First-principles data

We ran HSE06+D3 on paraelectric tin hexaselenohypodiphosphate and found that its enthalpy of formation is -0.30 eV per atom.